Sn$_5$Pb$_3$Si$_2$ (No. 8) | LDA | volume of the conventional unit cell: 620.2 Å³ | number of atoms in the cell: 20 | volume per atom: 31.01 Å³
NbRuRhAl (P4mm) | PET-MAD-S 1.6 (machine-learned potential) | volume of the unit cell: 59.11 Å³ | number of atoms in the cell: 4
YSeCl (Pmmn) | HSE06+D3 | unit cell volume: 175.1 Å³ | number of formula units Z: 2
Cs$_6$K$_4$AgAuBi$_4$ (No. 12) | PET-MAD-S 1.6 (machine-learned potential) | volume of the conventional unit cell (32 atoms): 1369 Å³